Simulation summary

r2SCAN meta-GGA predicts that ScCuSi (Pnma) has a cell volume V (12 atoms) of 186.5 Å³. DFT (PBEsol) predicts that TaNb2AsBi2 (Imm2) has a cell volume V of 497.0 Å³ and a number of atoms in the cell of 24. HSE06 hybrid DFT gives Zn4Be6Ge3Si7N20 (Pm) a cell volume V of 373.2 Å³ and a number of atoms in the cell of 40. ωB97X predicts that AgAlTe2 (P-4m2) has a cell volume V (4 atoms) of 124.9 Å³. PET-OMat-S (machine-learned potential) gives V5MnFe4 (P4/mmm) a cell volume V (Z = 1) of 118.8 Å³. PET-OMat-S (machine-learned potential) gives FeCu4S4 (I-42m) a cell volume V of 301.0 Å³, a number of atoms in the cell of 18 and a volume per atom of 16.72 Å³. DFT (PBEsol) predicts that NaCuTiN2 (P-4m2) has a cell volume V (5 atoms) of 68.78 Å³. DFT-LDA predicts that K4PbTe3 (I4/mcm) has a cell volume V of 1067 Å³ and a number of atoms in the cell of 32.